DFT results

r2SCAN predicts that Fe3Ir [P2/m] has a colour parameter L* of 80, an a* (CIELAB colour) of 1, a CIELAB b* of 5 and a C*ab of 6.
r2SCAN gives TiMo3Ga2C2 [No. 156] a colour parameter L* of 75, an a* (CIELAB colour) of 0.00, a CIELAB b* of 0.00 and a C*ab of 0.00.
r²SCAN+rVV10 gives CdBi2 [No. 98] a colour parameter L* of 84, an a* (CIELAB colour) of 0.00, a CIELAB b* of -2 and a C*ab of 2.
r2SCAN gives ScIrGa4 [No. 63] a colour parameter L* of 81, an a* (CIELAB colour) of -1, a CIELAB b* of 2 and a C*ab of 2.
r2SCAN predicts that MgGa [No. 12] has a colour parameter L* of 92, an a* (CIELAB colour) of 1, a CIELAB b* of 0.00 and a C*ab of 1.
r2SCAN gives CaRh2P2 [No. 164] a colour parameter L* of 73, an a* (CIELAB colour) of -1, a CIELAB b* of -6 and a C*ab of 6.
r2SCAN gives La8MgZn2 [No. 12] a colour parameter L* of 87, an a* (CIELAB colour) of -1, a CIELAB b* of 2 and a C*ab of 2.
r2SCAN gives Y2Sc3 [No. 139] a colour parameter L* of 76, an a* (CIELAB colour) of 0.00, a CIELAB b* of 7 and a C*ab of 7.
r2SCAN predicts that Mg3Ag4Sn2 [No. 12] has a colour parameter L* of 84, an a* (CIELAB colour) of 0.00, a CIELAB b* of -3 and a C*ab of 3.
r2SCAN predicts that Rh3IrCu [No. 2] has a colour parameter L* of 91, an a* (CIELAB colour) of 0.00, a CIELAB b* of 3 and a C*ab of 3.
r2SCAN predicts that Ta4WMn5 [No. 123] has a colour parameter L* of 82, an a* (CIELAB colour) of 0.00, a CIELAB b* of 1 and a C*ab of 1.
r2SCAN predicts that LaCo13 [No. 226] has a colour parameter L* of 80, an a* (CIELAB colour) of 3 and a C*ab of 3.